Simulation summary

With DFT-HSE06, we obtain for Mg2PbGeN4 [Pmn21] (on the lattice of Mg2SnGeN4) a theoretical energy band gap of 2.05 eV.
With r²SCAN + spin-orbit coupling, we obtain for hole carriers in orthorhombic SrZn2O3 [Immm, No. 71] a Seebeck coefficient α for a doping density of 1e+18/cm³ at 600 K of 725 μV/K, a Seebeck coefficient α for a doping density of 1e+19/cm³ at 600 K of 527 μV/K, a Seebeck coefficient α for a doping density of 1e+20/cm³ at 600 K of 330 μV/K and a Seebeck coefficient α for a doping density of 1e+21/cm³ at 600 K of 138 μV/K.
Calculations on cubic Sr2GaTiO6 [Fm-3m, No. 225] with DFT-r2SCAN yield an unscreened free-carrier plasma energy ħω_p of 2.10 eV, a position of the lowest plasmon resonance of 1.27 eV, a width of the transparency window above the plasmon of 2.73 eV, a solar absorptance α_s (opaque) of 77 %, a daylight transmission at 10 nm thickness of 96 % and an average interband dielectric loss factor ε″ over the 800–2500 nm band of 1.4.
With HSE06+D3(BJ), we obtain for monoclinic AlSiTe3 [C2/m, No. 12] (cell parameters taken from InSiTe3) a theoretical energy band gap of 1.67 eV.
With MACE-MPA-0 (machine-learned potential), we obtain for tetragonal SrAgSn3 [I4mm, No. 107] a minimum optical phonon frequency ω_min at the Γ point (imaginary modes negative) of 31.53 cm^-1.
Calculations on Fe5AlSi4 [P4/mmm] with DFT-r2SCAN yield a shear modulus of 158 GPa and a Young's modulus of elasticity of 393 GPa.
With PBE0, we obtain for orthorhombic ordered In0.5Al0.5N [Pmc2_1, No. 26] a theoretical energy band gap of 3.20 eV. In experiments on In0.5Al0.5N (alloy, wurtzite, P63mc), the optical gap is 2.56 eV (film, sputtered on sapphire, degenerate n-type 10^20-10^21 cm-3, Burstein-Moss shifted).
Calculations on monoclinic InTaO3 [C2/m, No. 12] with DFT-r2SCAN yield a density of 6.72 g/cm³.
With r²SCAN+rVV10, we obtain for tetragonal MgZnSnSe4 [I-4, No. 82] an electron density-of-states effective mass of 0.21 mₑ, an effective density of states for electrons at T = 300 K of 2.5e+18 per cm³, an energy difference between the first and second conduction bands of 1.27 eV, an effective mass (holes) of 0.90 mₑ, an effective hole mass for density of states calculations of 2.1 mₑ and a valence-band effective DOS at 300 K of 7.4e+19 per cm³.
With DFT-r2SCAN, we obtain for orthorhombic Gd3IrGa2AlGe2 [Amm2, No. 38] a mean Gd Bader volume of 17.8 Å^3, a mean Ir Bader volume of 28.5 Å^3, a mean Ga Bader volume of 17.6 Å^3, a mean Al Bader volume of 9.8 Å^3 and a mean Ge Bader volume of 26.7 Å^3.
Calculations on cubic K2CeTeO6 [Fm-3m, No. 225] with DFT-HSE06 yield a theoretical energy band gap of 3.34 eV.
With r²SCAN shifted to the HSE06 gap, we obtain for tetragonal BeInAlSe4 [I-4, No. 82] a theoretical absorption onset energy minus bandgap of 0.05 eV, a direct optical absorption onset E_onset at 10 μm⁻¹ of 3.44 eV, an absorption coefficient at 589 nm from direct transitions of 0.00 per μm and a η_max of an ideal 0.5 μm thick solar cell (direct transitions only) of 9.3 %.
Calculations on elpasolite (NH4)2NaCrF6 with r²SCAN+U yield a Weiss constant θ of -0.96 K.
With r²SCAN+rVV10, we obtain for SrYAuSe3 [P21/m] a theoretical energy band gap of 0.40 eV.
Calculations on Ga3Al2P3S3 [Pmm2] with DFT-r2SCAN (remark: signs depend on the cell's orientation) yield a linear electro-optic coefficient r51 of 1.60 pm/V, a linear electro-optic coefficient r13 of 1.50 pm/V, a linear electro-optic coefficient r23 of -1.39 pm/V, a linear electro-optic coefficient r42 of -1.24 pm/V and a linear electro-optic coefficient r33 of 0.57 pm/V.
Calculations on NaZn13 [Fm-3c] with DFT-r2SCAN yield an E_form of -0.09 eV atom⁻¹.